Calculated properties

Crystal  Symmetry  Functional  Isochoric heat capacity (50 K) [J/(mol K)]  Isochoric heat capacity (100 K) [J/(mol K)]  Isochoric heat capacity (200 K) [J/(mol K)]  Isochoric heat capacity (298 K) [J/(mol K)]  Isochoric heat capacity (600 K) [J/(mol K)]  Isochoric heat capacity (1000 K) [J/(mol K)]
KSbCl6  C2/c, No. 15  r2SCAN+rVV10  72.0  128.0  172.8  186.4  196.0  198.4
SnSiO3  R-3  r2SCAN+rVV10  11.5  29.0  60.5  83.0  110.5  119.5
SrMoO3  P21/m, No. 11  r2SCAN+U  17.5  46.5  83.0  100.5  117.5  122.0
Sr2ErMoO6  P21/c, No. 14  r2SCAN+U  43  103  172  205  236  244
CrGeNbO6  P42nm, No. 102  r2SCAN+U  12.6  48.6  119.7  160.2  204.3  216.9
SbAs2P  Pm, No. 6  r2SCAN+rVV10  35.6  63.6  86.4  93.2  98.0  99.2
Ba2FeO4  P21/c, No. 14  r2SCAN+U  43.4  86.8  127.4  146.3  165.9  171.5
DyAl3  R-3m  r²SCAN  17.6  50.4  81.6  90.8  97.6  98.8
Tb3Si2S8I  C2/c, No. 15  r²SCAN  95  186  273  307  337  344
Rb3K3HgF8  R-3m  r²SCAN  126  249  333  354  369  372
ZnH2C4O4  C2/c, No. 15  r²SCAN  33  68  108  138  198  233
MgSn3Te4  P4/mmm  r2SCAN+rVV10  124.0  173.6  192.0  196.0  198.4  199.2
CuMnP2S6  C2, No. 5  r2SCAN+rVV10  55  121  187  214  239  246
Na5Tb4Si4O16F  I-4, No. 82  r²SCAN  96  261  453  555  678  720
NiGe3P4  I-42m, No. 121  r²SCAN  32.8  84.0  148.0  172.8  192.0  196.8
Ba2Sc2(B2O5)(BO3)2  C2/c, No. 15  r²SCAN  59  139  245  308  403  445
FePd5  P-62m, No. 189  r²SCAN  48.0  104.4  135.6  143.4  148.2  148.8
Ba4BiSbO  I4mm, No. 107  r2SCAN+rVV10  102.9  143.5  164.5  169.4  173.6  174.3
YAu  Cmcm, No. 63  r²SCAN  26.2  41.2  47.4  48.8  49.6  49.8
CdGa4P4S  R3m  r²SCAN  54  117  192  220  241  247
Ca3InN3  Cmcm, No. 63  r²SCAN  24.5  70.0  124.6  147.0  166.6  171.5
TlZn(SO4)Cl  P21/c, No. 14  r²SCAN  61.6  92.8  126.4  147.2  178.4  190.4
defect chalcopyrite MgGa2Se4  -  r2SCAN+rVV10  55.3  107.8  150.5  163.1  171.5  173.6
ErZnAsO  P4/nmm, No. 129  r²SCAN  28.4  56.4  80.0  89.2  96.8  98.8
Ba2ScAsO6  Fm-3m, No. 225  r²SCAN  27  82  161  199  235  244
Cs2SrCd2Te4  C2/m, No. 12  r2SCAN+rVV10  143.1  196.2  216.9  220.5  223.2  224.1
PbGa2O4  Ama2, No. 40  r²SCAN  35.7  70.0  112.0  135.8  162.4  170.1
KAu(NO3)4  P21/c  r²SCAN  104  171  234  281  371  414
Li5NCl2  R-3m, No. 166  r²SCAN  23.2  72.8  134.4  162.4  188.8  195.2
SrGaSn  P63/mmc  r²SCAN  34.5  58.5  69.9  72.6  74.4  74.7
Rb2PtF6  P-3m1, No. 164  r²SCAN  68.4  119.7  170.1  192.6  215.1  220.5
BaSrMo2O8  I-4m2, No. 119  r²SCAN  68  134  199  232  275  289